DFT results

formula  symmetry  system  method  Λ_median of heat-carrying phonons [nm]  median phonon group velocity (heat-carrying modes) [km s⁻¹]  median relaxation time τ of the heat carriers [ps]
HfTaMoO₆  P-31c  at 300 K  r²SCAN+U  92  2.9  26
MgZnNiF₆  P-31c  at 300 K  r²SCAN+U  36  3.1  9.1
YB4  P4/mbm  at 600 K  DFT-r2SCAN  100  4.9  24
Ga₄TiO₈  C2/m  at 300 K  DFT-r2SCAN  29  3.5  7.1
Cr2VMoO6  R3  at 600 K  r²SCAN+U  26  3.8  5.8
Cu2ZnGeTe4  I-42m  at 300 K  r²SCAN+rVV10  140  2.0  77
ScMoO₄  Pbcn  at 600 K  r²SCAN+U  11  3.5  2.9
Al2(SeO3)3  P63/m  at 600 K  DFT-r2SCAN  19  2.9  5.6
Fe₂SeS  P4mm  at 600 K  r²SCAN+rVV10  16  2.1  6.7
Ca2V2O7  C2/m  at 300 K  DFT-r2SCAN  13  2.9  4.2
TaRu₇  P-6m2  at 300 K  DFT-r2SCAN  24  2.4  12
ZnMnTeO6  P-31c  at 600 K  r²SCAN+U  14  3.4  3.9
SrCa₅S₆  C2/m  at 300 K  DFT-r2SCAN  41  3.3  12
CrPS₄  P-1  at 600 K  r²SCAN+rVV10  17  2.9  5.4
Rb2NiCl6  Fm-3m  at 300 K  r²SCAN+U+rVV10  12  1.8  7.0
Ni₂FeTaO₆  R3  at 300 K  r²SCAN+U  76  3.3  16
CuBe₂GaTe₄  I-42m  at 300 K  r²SCAN+rVV10  160  2.1  69
Sr2Pd3O8  R-3m  at 600 K  DFT-r2SCAN  29  2.9  8.8
LiAuS  Fddd  at 300 K  DFT-r2SCAN  13  1.3  12
In₄SbAs₃  P-43m  at 300 K  r²SCAN+rVV10  240  2.1  120
t-CPPD (Ca₂P₂O₇·2H₂O)  -  at 300 K  DFT-r2SCAN  17  3.1  4.5
Fe₁₄O₁₅  P-1  at 600 K  r²SCAN+U  18  3.2  4.4
Cr(BF₄)₂  C2/c  at 300 K  r²SCAN+U  3.7  1.9  1.8
Mg2Al2Se5  P-3m1  at 600 K  r²SCAN+rVV10  13  2.3  5.6
Pb₂UTeO₈  P2₁/c  at 300 K  DFT-r2SCAN  18  1.8  11
FeIrBr₆  P-31c  at 300 K  r²SCAN+U+rVV10  29  1.6  15
Ba₃NiTa₂O₉  P-3m1  at 300 K  r²SCAN+U  26  2.7  10
Li₄Ca₃Si₂N₆  C2/m  at 600 K  DFT-r2SCAN  3.1  3.6  0.96
ScInS₃  Cmc2₁  at 300 K  r²SCAN+rVV10  59  2.3  19
Ba2MgSnS5  Cmc21  at 300 K  r²SCAN+rVV10  8.4  1.9  4.5
Rb₂LiVS₄  Fddd  at 300 K  r²SCAN+rVV10  2.6  1.5  2.1
Ca₆Bi₂AsP  P2₁/c  at 300 K  r²SCAN+rVV10  6.5  1.7  5.2